Compound & Symmetry & Method & Result \\
\hline
orthorhombic PtSnSe & Pca2₁ & DFT-HSE06 & calculated minimum direct band gap 0.91 eV; density ρ 10.51 g/cm3; signed distance to the hull of all other phases (positive above) -110 meV per atom \\
BiInTe3 & R3m & DFT-HSE06 & calculated minimum direct band gap 1.69 eV \\
orthorhombic BaCa₂Br₆ & Pnma & DFT-HSE06 & calculated minimum direct band gap 5.94 eV \\
alpha-rubidium tetrafluoroaluminate & P4/mbm & DFT-PBE & calculated minimum direct band gap 7.00 eV \\
trigonal SbSeBr (antimony selenobromide) & P3m1 & DFT-HSE06 & calculated minimum direct band gap 1.36 eV \\
orthorhombic ordered SnSe₀.₅S₀.₅ & Pmn2₁ & vdW-DF3-opt2 & calculated minimum direct band gap 0.81 eV \\
cubic Cs₂HgTe & Fm3̄m & DFT-r2SCAN & calculated minimum direct band gap 2.32 eV \\
rhombohedral CNI & R3m & r2SCAN+rVV10 & calculated minimum direct band gap 4.70 eV \\
rhombohedral InSeBr (indium selenide bromide) & R3m & DFT-HSE06 & calculated minimum direct band gap 2.55 eV \\
hexagonal KRhO₂ & P6₃/mmc & DFT-HSE06 & calculated minimum direct band gap 3.49 eV \\
trigonal AsTe₄I & P3m1 & DFT-HSE06 & calculated minimum direct band gap 0.94 eV \\
tetragonal AgZnAsO₄ & I4̄ & DFT-HSE06 & calculated minimum direct band gap 3.34 eV \\